At the r2SCAN meta-GGA level, BaMgGa2Al2 (P-3m1) shows a ρλ product along the least favorable axis of 26.5 ×10⁻¹⁶ Ω m².
At the r2SCAN meta-GGA level, Ni$_{3}$Cu$_{2}$Si$_{2}$ (No. 166) shows a ρλ product along the least favorable axis of 15.7 ×10⁻¹⁶ Ω m².
According to r2SCAN meta-GGA, Zr$_{4}$Ru$_{3}$Zn (No. 47) has a ρλ product along the least favorable axis of 28.8 ×10⁻¹⁶ Ω m².
According to r2SCAN meta-GGA, Ca$_{3}$Rh$_{2}$Ga$_{4}$ (No. 12) has a ρλ product along the least favorable axis of 59.3 ×10⁻¹⁶ Ω m².
According to r2SCAN meta-GGA, Hf$_{2}$TaSi$_{2}$ (No. 127) has a ρλ product along the least favorable axis of 21.0 ×10⁻¹⁶ Ω m².
According to r2SCAN meta-GGA, V$_{4}$Fe$_{4}$Ir$_{5}$ (No. 87) has a ρλ product along the least favorable axis of 25.3 ×10⁻¹⁶ Ω m² and a spin polarization of the current of -24 %.
According to r2SCAN meta-GGA, CaYAgZn (No. 99) has a ρλ product along the least favorable axis of 21.1 ×10⁻¹⁶ Ω m².
According to r2SCAN meta-GGA, Mn$_{2}$Al$_{3}$ (No. 139) has a ρλ product along the least favorable axis of 35.7 ×10⁻¹⁶ Ω m².
At the r2SCAN meta-GGA level, Sr$_{2}$Ni$_{3}$Ge$_{2}$ (No. 51) shows a ρλ product along the least favorable axis of 121 ×10⁻¹⁶ Ω m².
At the r2SCAN meta-GGA level, Sr$_{3}$Mg$_{7}$Pt$_{4}$ (No. 12) shows a ρλ product along the least favorable axis of 26.0 ×10⁻¹⁶ Ω m².
At the r2SCAN meta-GGA level, In3Ga12Al (P4/mmm) shows a ρλ product along the least favorable axis of 17.0 ×10⁻¹⁶ Ω m².
According to r2SCAN meta-GGA, Zr$_{5}$Sb$_{3}$N (No. 193) has a ρλ product along the least favorable axis of 34.2 ×10⁻¹⁶ Ω m².
According to r2SCAN meta-GGA, LaRhPN (No. 129) has a ρλ product along the least favorable axis of 30.6 ×10⁻¹⁶ Ω m².
According to r2SCAN meta-GGA, CaNb$_{2}$Ru$_{3}$ (No. 123) has a ρλ product along the least favorable axis of 34.3 ×10⁻¹⁶ Ω m².
At the r2SCAN meta-GGA level, Y6MgAl3 (P21/m) shows a ρλ product along the least favorable axis of 57.5 ×10⁻¹⁶ Ω m².
According to r2SCAN meta-GGA, MgAu$_{6}$Zn$_{5}$ (No. 71) has a ρλ product along the least favorable axis of 11.0 ×10⁻¹⁶ Ω m².